Q: What does HISS give for Zr2ZnAgIn2 (space group No. 187)?
A: The N(E) within ~0.4 eV of EF is 0.379 states/eV per atom.

Q: What does r2SCAN give for Y2Sc4Ge3O2 (space group No. 139)?
A: The N(E) within ~0.4 eV of EF is 0.488 states/eV per atom.

Q: What does r²SCAN-L give for NbWS4 (space group No. 160)?
A: The N(E) within ~0.4 eV of EF is 0.368 states/eV per atom.

Task: estimate the HSE06 result for V9Ti2Re (space group No. 65).
Answer: N(E) within ~0.4 eV of EF 1.002 states/eV per atom

Task: estimate the MS1 result for Mn3GaN (space group No. 123) (remark: not the ground state).
Answer: N(E) within ~0.4 eV of EF 0.683 states/eV per atom and highest spin moment of any atom 2.734 μB
As measured, Mn3GaN (cubic, Pm-3m) has an ordered moment of 2.34 μB (for Mn, 4.2 K).

Q: What does r²SCAN+SOC give for the Ga_Ge defect (4-fold site) in La2AgCu4Ge3 (space group No. 115) (substituted fraction x = 1/12)?
A: The N(E) within ~0.4 eV of EF is 0.399 states/eV per atom.

Q: What does LDA give for WCo3 (space group No. 139)?
A: The N(E) within ~0.4 eV of EF is 1.214 states/eV per atom, the electron spin polarization in an energy window around EF is -10.57 % and the highest spin moment of any atom is 0.570 μB.

Task: estimate the r²SCAN+rVV10 result for the v_Ga× defect in FeInGaO4 (space group No. 74) (28-atom simulation cell).
Answer: N(E) within ~0.4 eV of EF 0.198 states/eV per atom, electron spin polarization in an energy window around EF -99.08 %, total spin magnetic moment of the cell 19 μB and highest spin moment of any atom 3.949 μB

Task: estimate the r2SCAN result for the Ga_Al defect (next to 6 Ag and 4 Al) in YAg7Al5 (space group No. 5) (substituted fraction x = 1/10).
Answer: N(E) within ~0.4 eV of EF 0.274 states/eV per atom

Q: What does LAK give for Ti2NbCo4Ge4 (space group No. 71)?
A: The N(E) within ~0.4 eV of EF is 0.628 states/eV per atom.

Q: What does r²SCAN-L give for the v_C× defect (site 2 of 2) in TaNbC2 (space group No. 160) (28-atom simulation cell)?
A: The N(E) within ~0.4 eV of EF is 0.270 states/eV per atom.

Task: estimate the r2SCAN result for VNi2Al3 (space group No. 123).
Answer: N(E) within ~0.4 eV of EF 0.478 states/eV per atom

Q: What does r²SCAN+SOC give for the v_Sb× defect in Sc4SbS2 (space group No. 11) (28-atom simulation cell)?
A: The N(E) within ~0.4 eV of EF is 0.631 states/eV per atom.

Task: estimate the r2SCAN result for Ga8As3Sb5 (space group No. 160) (in the In8As3Sb5 lattice).
Answer: N(E) within ~0.4 eV of EF 0.088 states/eV per atom

Task: estimate the HSE06 result for La8W2Te4SeS (space group No. 12).
Answer: N(E) within ~0.4 eV of EF 0.484 states/eV per atom

Q: What does BEEF-vdW give for the W_Ca defect in CaY2Al9 (space group No. 166) (substituted fraction x = 1/4)?
A: The N(E) within ~0.4 eV of EF is 0.495 states/eV per atom.

Task: estimate the vdW-DF3-opt2 result for ZrTa2Rh9 (space group No. 164).
Answer: N(E) within ~0.4 eV of EF 0.698 states/eV per atom

Task: estimate the PBEsol result for InAu2Bi (space group No. 51).
Answer: N(E) within ~0.4 eV of EF 0.387 states/eV per atom and relative energy vs. Pmmn ordering 24.70 meV per atom

Task: estimate the PBEsol result for the Zr_Sc defect (6-fold site) in Sc7Cl12 (space group No. 148) (substituted fraction x = 1/14).
Answer: N(E) within ~0.4 eV of EF 0.688 states/eV per atom

Q: What does HSE06 give for LaFeRhSi2 (space group No. 22)?
A: The N(E) within ~0.4 eV of EF is 0.341 states/eV per atom.

Q: What does BEEF-vdW give for the Ge_Si defect (next to 3 Fe) in Zr3FeSi3 (space group No. 12) (substituted fraction x = 1/18)?
A: The N(E) within ~0.4 eV of EF is 0.546 states/eV per atom.

Q: What does PBEsol give for Au4Sn2Sb (space group No. 11)?
A: The N(E) within ~0.4 eV of EF is 0.420 states/eV per atom.

Q: What does HSE06 give for Hf6Zn5CoN2 (space group No. 8) (closely spaced dopants) (remark: doubtful: the average over energy may be far from the value at the Fermi level itself, and can even change the other way)?
A: The N(E) within ~0.4 eV of EF is 0.438 states/eV per atom.

Task: estimate the PBEsol result for Y4O3 (space group No. 69) (remark: doubtful: it relaxed to a cell whose proportions differ from the given one's by over 8%).
Answer: N(E) within ~0.4 eV of EF 0.582 states/eV per atom

Q: What does PBEsol give for NpGe3 (space group P4/mmm)?
A: The N(E) within ~0.4 eV of EF is 1.367 states/eV per atom and the highest spin moment of any atom is 2.971 μB.

Task: estimate the WC result for the Ta_Nb defect in NbW2Mo (space group No. 225) (25% Ta doping).
Answer: N(E) within ~0.4 eV of EF 0.445 states/eV per atom

Task: estimate the PBEsol result for BaMg2Cu2 (space group No. 69).
Answer: N(E) within ~0.4 eV of EF 0.562 states/eV per atom

Q: What does r²SCAN+rVV10 give for B substituting for Ge (next to 4 Sn) in Sn5Ge7 (space group P3) (1 in 21)?
A: The N(E) within ~0.4 eV of EF is 0.123 states/eV per atom.

Task: estimate the HSE06+D3(BJ) result for TaW3Se7Te (space group P3m1).
Answer: N(E) within ~0.4 eV of EF 0.196 states/eV per atom

Q: What does TM give for the Ga_Si defect in GeSiCSn (space group No. 26) (substituted fraction x = 1/8)?
A: The N(E) within ~0.4 eV of EF is 0.090 states/eV per atom.

Q: What does BEEF-vdW give for YSc2AlC (space group No. 123)?
A: The N(E) within ~0.4 eV of EF is 0.410 states/eV per atom.

Task: estimate the r²SCAN+SOC result for the N_i× defect in Zr8N7 (space group No. 12) (30-atom simulation cell).
Answer: N(E) within ~0.4 eV of EF 0.331 states/eV per atom